* CdBeO2 (space group I-42d): r2SCAN meta-GGA valence-band hole effective mass within the ab plane 2.1 m_0, c-axis hole effective mass 6.3 m_0